Q: What does r2SCAN+rVV10 give for SnGe (F-43m)?
A: The cell volume (8 atoms) is 227.3 Å³.

Q: What does DFT-HSE06 give for strontium zirconium oxide (Sr₂Zr₃O₈) (C2/m, #12)?
A: The cell volume (26 atoms) is 398.4 Å³.

Q: What does SevenNet-0 (machine-learned potential) give for RbSb (P21/c)?
A: The cell volume is 709.8 Å³, the number of atoms in the cell is 16 and the volume per atom is 44.36 Å³.

Q: What does DFT-r2SCAN give for intermetallic Mo₃NiPt₂ (Pmma, #51)?
A: The cell volume is 173.6 Å³ and the number of formula units Z is 2.

Q: What does revTPSS give for copper zinc phosphide (Cu₁₇ZnP₉) (I4̄m2, #119)?
A: The cell volume is 719.3 Å³ and the number of formula units Z is 2.

Task: estimate the DFT-r2SCAN result for intermetallic CdPdAu₆ (I4/mmm, #139).
Answer: cell volume (16 atoms) 278.5 Å³

Q: What does DFT-PBEsol give for ordered MgS₀.₅Te₀.₅ (I4̄2d, #122)?
A: The cell volume (16 atoms) is 438.4 Å³.

Q: What does DFT-r2SCAN give for Sr₂OF₂ (P3̄m1, #164)?
A: The cell volume (5 atoms) is 82.75 Å³.

Task: estimate the optB88-vdW result for intermetallic LaScIr₄ (F4̄3m, #216).
Answer: cell volume 437.8 Å³ and number of formula units Z 4

Task: estimate the MACE-MPA-0 (machine-learned potential) result for potassium vanadium chloride (KVCl₆) (F4̄3m, #216).
Answer: cell volume 975.1 Å³ and number of atoms in the cell 32

Task: estimate the DFT-r2SCAN result for manganese cobalt germanide (MnCoGe) (P6̄2m, #189).
Answer: cell volume 118.2 Å³ and number of formula units Z 3

Task: estimate the DFT-r2SCAN result for yttrium nickel silicide (YNiSi₂) (Cmcm, #63).
Answer: cell volume (Z = 4) 260.6 Å³ and volume per atom 16.29 Å³

Q: What does GFN1-xTB (tight binding) give for ordered Sn₀.₂₅Si₀.₇₅ (R3m, #160)?
A: The cell volume (hexagonal axes) is 289.5 Å³ and the number of atoms in the cell is 12.

Task: estimate the revPBE+D3(BJ) result for Cu3In2GaSe6 (P-4m2).
Answer: cell volume 280.0 Å³ and number of atoms in the cell 12

Q: What does DFT-PBEsol give for Sn4GeC3 (P-43m)?
A: The cell volume is 149.6 Å³ and the number of atoms in the cell is 8.

Q: What does HSE06+D3(BJ) give for NbReS₃Se (P3m1, #156)?
A: The cell volume is 105.3 Å³, the number of atoms in the cell is 6 and the volume per atom is 17.56 Å³.

Q: What does DFT-r2SCAN give for pyrite-type RuS2 (Pa-3)?
A: The cell volume (12 atoms) is 178.7 Å³ and the volume per atom is 14.89 Å³.

Q: What does DFT-PBE give for intermetallic BaRh (P6₃/mmc, #194)?
A: The cell volume is 121.9 Å³ and the number of atoms in the cell is 4.

Task: estimate the DFT-HSE06 result for intermetallic Sr₂Pt₃Cu (R3̄m, #166).
Answer: cell volume (hexagonal axes) 352.8 Å³ and number of atoms in the cell 18

Q: What does DFT-PBEsol give for corundum-type titanium(III) oxide (R3̄c, #167)?
A: The cell volume (hexagonal axes) is 305.2 Å³, the number of atoms in the cell is 30 and the volume per atom is 10.17 Å³.

Q: What does DFT-r2SCAN give for GeSiCSn (Pmm2, #25)?
A: The cell volume (Z = 1) is 72.44 Å³.

Task: estimate the DFT (LDA) result for ordered Cd₀.₅Zn₀.₅ (Fd3̄m, #227).
Answer: cell volume 277.2 Å³ and number of atoms in the cell 16

Task: estimate the DFT-r2SCAN result for Ga₂InB₂As₅ (Imm2, #44).
Answer: cell volume 393.7 Å³, number of formula units Z 2 and volume per atom 19.68 Å³

Q: What does DFT-r2SCAN give for lithium zinc germanide (LiZnGe) (P6₃/mmc, #194)?
A: The cell volume (6 atoms) is 96.25 Å³.